PBEsol+DMFT run on CaTi2Cu3 in P4/mmm, on the lattice of CaTi2Ir3 finished: electronic heat capacity coefficient γ = 28.170 mJ/(mol K²)
DFT-r2SCAN run on CuZn2(AsO4)2 in P-1 finished: vibrational entropy (50 K) = 18 J/(mol K), vibrational entropy (100 K) = 69 J/(mol K), vibrational entropy (200 K) = 173 J/(mol K), vibrational entropy (298 K) = 259 J/(mol K), vibrational entropy (600 K) = 448 J/(mol K), vibrational entropy (1000 K) = 604 J/(mol K)